MgCr₃O₄ in #218 by HSE06 hybrid DFT -> unit cell volume (16 atoms) 172.5 Å³
RbAuCl₄ in #15 by BLYP -> unit cell volume (24 atoms) 859.0 Å³
Hf₂SiGeO₈ in #65 by GGA-PBEsol -> unit-cell volume 252.0 Å³, number of formula units Z 2
Li₁₄Pt₅B₁₀C₁₀ in #166 by r2SCAN+D4 -> volume of the unit cell (hexagonal axes) 1065 Å³, number of formula units Z 3
Cs₂RbInF₆ in #225 by BLYP -> conventional cell volume 895.9 Å³, number of atoms in the cell 40
CaCu₄In in #216 by r2SCAN meta-GGA -> unit cell volume 371.0 Å³, number of formula units Z 4
tetragonal perovskite LiLaTi₂O₆ by PW91 -> unit cell volume (10 atoms) 118.5 Å³, volume per atom 11.85 Å³
B2Al3As3Sb2 in R3m by GGA-PBEsol -> unit cell volume (hexagonal axes, Z = 3) 633.6 Å³
LiSi₅BO₁₂ in #3 by r2SCAN meta-GGA -> unit cell volume 599.6 Å³, number of atoms in the cell 38
W₃Cu in #223 by GGA-PBEsol -> unit cell volume (8 atoms) 117.7 Å³
KNiPO₄ in #33 by r2SCAN+U -> unit cell volume (Z = 4) 389.5 Å³
Pd5Cu5B2 in F-43m by r2SCAN meta-GGA -> cell volume (Z = 8) 1165 Å³
Nb₄V₂C₃N₃ in #156 by PET-OMat-S (machine-learned potential) -> unit cell volume 126.4 Å³, number of formula units Z 1, volume per atom 10.53 Å³
CdSc₂In in #12 by GGA-PBEsol -> unit cell volume 171.0 Å³, number of formula units Z 2
MgZnGa in F-43m by AM05 -> unit-cell volume 224.7 Å³, number of atoms in the cell 12, volume per atom 18.73 Å³
CsCrO₂ in #227 by DFT-LDA -> unit cell volume (32 atoms) 588.9 Å³, volume per atom 18.40 Å³
Sr₃ZrOsO₇ in #107 by GGA-PBEsol -> cell volume V (Z = 2) 331.2 Å³
Cs₂NaInH₆ in #225 by r2SCAN meta-GGA -> conventional cell volume 694.0 Å³, number of atoms in the cell 40
In₂AsSb in #115 by GGA-PBEsol -> unit cell volume 100.8 Å³, number of formula units Z 1
antiperovskite La₃InN by HISS -> cell volume (5 atoms) 135.6 Å³
Ag₄Cu in #123 by r2SCAN meta-GGA -> conventional cell volume (Z = 2) 161.2 Å³
RbSnH in #11 by r2SCAN meta-GGA -> unit-cell volume 183.9 Å³, number of atoms in the cell 6, volume per atom 30.66 Å³
Fr₂KI₃ in #164 by r2SCAN+D3(BJ) -> unit-cell volume (Z = 1) 326.5 Å³, volume per atom 54.42 Å³
K₇I₅ in #12 by HSEsol -> volume of the unit cell 1158 Å³, number of formula units Z 2, volume per atom 48.25 Å³
MnZn₃Te₄ in #111 by r2SCAN meta-GGA -> cell volume (Z = 1) 234.7 Å³
ordered In₄Se₂.₇₅S₀.₂₅ in #6 by DFT-LDA -> volume of the conventional unit cell (28 atoms) 724.4 Å³
α-GaF₃ by RPBE -> conventional cell volume (hexagonal axes, 24 atoms) 319.2 Å³
Sr₂CoAuP in #123 by DFT-LDA -> unit-cell volume 128.0 Å³, number of formula units Z 1
Cs2Rb2OBr2 in I4/mmm by r2SCAN+D3(BJ)-ATM -> unit cell volume 535.1 Å³, number of formula units Z 2, volume per atom 38.22 Å³
CrBiO₄ in #15 by HSE06 hybrid DFT (remark: doubtful: it relaxed to a cell whose proportions differ from the given one's by over 8%) -> unit cell volume (Z = 4) 326.0 Å³
BiCu₆O₈ in #148 by r2SCAN meta-GGA -> cell volume (hexagonal axes, Z = 3) 502.6 Å³
ScAgGa in #38 by optPBE-vdW -> unit cell volume 113.0 Å³, number of formula units Z 2, volume per atom 18.84 Å³